Simulation summary

DFT-r2SCAN run on KOs2O6 (space group P-1), 189Os Mössbauer spectrum finished: mean isomer shift against a source of ¹⁸⁹Ir = -0.47 mm/s